Calculated properties

At the PET-OMat-S (machine-learned potential) level, SrMgNiPdSi₂ (Cm) shows a relative energy vs. P2/m ordering of 11.29 meV atom⁻¹. According to r2SCAN meta-GGA, LaAuZn₂In (I-4m2) has a real dielectric function ε_1(633 nm) of -4.0 and an ε_2 at 633 nm of 17. According to r2SCAN meta-GGA, Ti6Ir5Cu (Cmmm) has a shortest Ti–Ir distance of 2.64 Å and a shortest Ti–Cu distance of 2.67 Å. According to r2SCAN meta-GGA, ZrTiO₄ (P2/c) has a 1D u_rms(Zr) at 298 K of 0.058 Å, a 1D u_rms(Ti) at 298 K of 0.058 Å and a 1D u_rms(O) at 298 K of 0.072 Å. According to r2SCAN meta-GGA, YbZn₂ (Imma) has an Im ε_inter at ħω = 0.5 eV of 93, an Im ε_inter at ħω = 0.75 eV of 69, an Im ε_inter at ħω = 1 eV of 45, an Im ε_inter at ħω = 1.25 eV of 31, an Im ε_inter at ħω = 1.5 eV of 24 and an Im ε_inter at ħω = 2 eV of 18. According to HSE06 + spin-orbit coupling, PdV₂O₆ (C2/c) has an intrinsic thermopower at 900 K of 324 μV K⁻¹. At the r2SCAN+rVV10 level, Tl₃Nd₂AcTe₆ (C2/m) shows a volume per atom of 37 Å³ per atom. According to DFT (PBEsol), beta-Y2Si2O7 (C2/m) (at 3 GPa) has a reciprocal of the direction-averaged inverse hole effective mass of 2.353 m_0. At the r2SCAN meta-GGA level, Li₂CdSb (Fm-3m) (remark: metallic, and in good metals electrons carry most of the heat) shows a Pugh's ratio B/G of 4.02, a longitudinal wave velocity of 3.12 km/s, a v_t of 1.35 km/s, an average sound velocity of 1.52 km/s, a θ_Debye of 169 K and a minimum lattice thermal conductivity of 0.45 W/(m K). At the r2SCAN meta-GGA level, YPdAuSi₂ (I-4m2) shows a first-neighbor distance r(Si–Si) of 2.30 Å, a shortest Au–Si distance of 2.50 Å, a shortest Pd–Si distance of 2.50 Å and a shortest Y–Si distance of 3.16 Å. At the r2SCAN meta-GGA level, Ca3PdPt (P21/c) shows a mean atoms-in-molecules (AIM) charge on Ca of 1.30 e, a mean atoms-in-molecules (AIM) charge on Pd of -1.92 e and a mean atoms-in-molecules (AIM) charge on Pt of -1.98 e. At the r2SCAN+rVV10 level, BaAg₃Te₃ (P6₃/m) shows a real dielectric function ε_1(633 nm) of 5.2 and an ε_2 at 633 nm of 0.36. At the r2SCAN+rVV10 level, Ba₂TeS (R3m) shows an average Bader volume per Ba atom of 29.5 Å^3, an average Bader volume per Te atom of 52.3 Å^3 and an average Bader volume per S atom of 39.0 Å^3. At the r2SCAN+rVV10 level, P42/nmc HfO2(001) on P4/nmm LaCuOS(001) shows a minimum interfacial distance of 1.96 Å. According to r2SCAN + spin-orbit coupling, holes in Ba₂TeSe₃ (Immm) (remark: The undoped crystal's own electrons and holes change the coefficient by 10 μV/K or more up to 10²¹ per cm³ at 300 K, up to 10²¹ at 600 K and up to 10²¹ at 900 K, and the second set's often at heavier doping and lower temperature too. Those values, of which some even have their sign reversed, hang on the overlap, and on giving electrons and holes the same relaxation time. r2SCAN can close a real gap. HSE06 gives these bands no gap) has a thermopower S with 1e+18 carriers/cm³ at 900 K of -3 μV K⁻¹, a thermopower S with 1e+20 carriers/cm³ at 900 K of -4 μV K⁻¹ and a thermopower S with 1e+21 carriers/cm³ at 900 K of -17 μV K⁻¹. At the DFT (PBEsol) level, Sb₂OSe₂ (Cmc2₁) (remark: doubtful) shows an ε_∞ (isotropic average) of 19.51 and a directionally averaged long-wavelength refractive index of 4.417. According to r2SCAN+rVV10, 4H-SiC has a theoretical density of 3.23 g/cm³, a decomposition energy ΔE_d (compound minus competing phases) of -323 meV atom⁻¹ and a cohesive energy per atom of 6.59 eV/atom. In the lab, it shows a density of 3.21 g/cm³ (4-layer polytype, ceramic, sintered, mixed 4H/6H, powder with 0.6 wt% O). In the lab, SiC (phase not stated) shows a cohesive energy of 283 kcal/mol, or 6.14 eV per atom (heat of vaporization). At the r2SCAN meta-GGA level, HfAuGe₂ (P4/nmm) shows an EFG asymmetry parameter η at the Hf site of 0.00. According to r2SCAN meta-GGA, LiC₂O₂ (C2/m) has a mean atoms-in-molecules (AIM) charge on Li of 0.91 e, a mean atoms-in-molecules (AIM) charge on C of 0.88 e and a mean atoms-in-molecules (AIM) charge on O of -1.33 e. At the r2SCAN+U level, the (001) surface of CuNiF4 (P21/c) (ending in F over F and CuNi, from the bulk band edges) shows an E_vac − E_CBM of 5.8 eV. At the HSE06 hybrid DFT level, TeSe₃ (R-3c) (remark: doubtful) shows a density of states N(E) averaged over approximately E_F ± 0.2 eV of 0.335 states/eV per atom. According to r2SCAN meta-GGA, Ir2ZnGe (P4/mmm) has a volume per atom of 14 Å³ per atom. According to r2SCAN+U+rVV10, K2VBr2Cl4 (I4/m) has a conduction-band effective mass of 2.80 m_0. According to DFT-LDA, VFeNi₂ (P4/mmm) (remark: doubtful) has a density of states N(E) averaged over approximately E_F ± 0.2 eV of 0.829 states/eV per atom, an average Fermi velocity of 1.857 10⁵ m/s, a spin polarization around the Fermi energy of -80.82 % and a maximum atom-resolved spin moment of 1.234 μB.